In2AlSb2As (Cm); DFT-PBEsol; heat of formation: -0.1 eV atom⁻¹
YBiMg2O6 (R3); DFT (r2SCAN); E_above_hull: 25 meV per atom; cohesive energy: 5.18 eV atom⁻¹; density ρ: 6.03 g/cm^3; energy of formation including the spin-orbit interaction: -2.442 eV atom⁻¹
Y2InCl7 (Pnma); r2SCAN+rVV10; E_above_hull: 0.0 meV per atom; cohesive energy: 4.43 eV atom⁻¹; density ρ: 3.33 g/cm^3
GaSb (I-4m2), (100) surface, t_film = 8.2 Å; hybrid DFT (HSE06); calculated E_gap: 0.0 eV; vs lab value: bulk GaSb (zincblende, F-43m): band gap 0.75 eV (300 K)
SmZn (Pm-3m); DFT (r2SCAN); Sm–Zn nearest-neighbor distance: 3.13 Å
Co2RhAl3 (Cmmm), in the Ru2RhAl3 lattice; DFT (r2SCAN); lowest optical phonon frequency at Γ (imaginary shown as negative): 135.3 cm⁻¹
SnS on ZrSe2; r2SCAN+rVV10 (remark: unreliable, as it has next to no gap); interlayer binding energy: 18.29 meV/Å²; vdW gap width: 3.259 Å; interface dipole: -0.433 eV
NiCu7 (Fm-3m); DFT (r2SCAN); calculated E_gap: 0.0 eV
ScAgSSe (Cm), -3% (010) biaxial strain, out-of-plane dimension fixed; MACE-MPA-0 (machine-learned potential); lowest optical phonon frequency at Γ (imaginary shown as negative): 64.74 cm⁻¹
MgCd3Zn2Se6 (P3m1), +2.4% biaxial strain in the (11-20) plane; PET-OMat-S (machine-learned potential); lowest optical phonon frequency at Γ (imaginary shown as negative): 23.90 cm⁻¹
Ti8C2N3 (C2/m); DFT (r2SCAN); worst-axis ρ0λ: 22.7 ×10⁻¹⁶ Ω m²
CoAsTe (Pmn21); DFT (r2SCAN); bulk modulus: 114 GPa
CaAuZn2Sn (I4mm), in the CaAuZn2Ge lattice; DFT (r2SCAN); electronic DOS in a window of about ±0.2 eV centered on the Fermi energy: 0.355 states/eV per atom
Hg2AgSb (Amm2); PET-MAD-S 1.6 (machine-learned potential) (remark: doubtful); heat of formation: 0.1 eV atom⁻¹
InGaO3 II, Ga_i; r2SCAN with HSE06 band edges (remark: further charges may be stable); 300 K emission peak width (FWHM) for capture of a VBM hole by the +1 charge state: 0.48 eV
MgLaRhSi2 (I-4m2); MACE-MPA-0 (machine-learned potential) (remark: without LO-TO splitting); highest Γ-point phonon frequency: 367 cm⁻¹
HfZr3Ru4 (R-3m), (0001) surface, top layer a half layer of Zr, then Ru, Zr, Ru and Hf; DFT (r2SCAN); surface energy σ: 2.6 J m-2
RhSbTeO6 (P21); r2SCAN+rVV10; calculated lowest direct bandgap: 0.89 eV
C6H18Cr2N12 (R-3), under 4 GPa pressure; DFT (r2SCAN); calculated E_gap: 2.4 eV
Ta3H2 (C2/m); DFT (r2SCAN); real part of the dielectric function at 633 nm: 3.5; ε″(633 nm): 22
MgTl2S4 (R-3m); rVV10; lowest optical phonon frequency at Γ (imaginary shown as negative): 21.69 cm⁻¹
cuspidine-type Gd4Ga2O9; DFT (r2SCAN) (remark: not an altermagnet, but too close in energy to one to be ranked); maximum spin polarization of the current over all directions: 0.00 %; largest altermagnetic band splitting: 0.00 eV; avg. altermagnetic splitting ΔE_avg: 0.000 eV
HfZr2S2Se4 (P3m1), under biaxial strain of +0.75% in the (0001) plane; PET-OMAD-S+D3(BJ) (machine-learned potential); lowest optical phonon frequency at Γ (imaginary shown as negative): 30.39 cm⁻¹
HfZr3N (Pm-3m); DFT (r2SCAN); Fermi-level density of states: 0.87 per eV per atom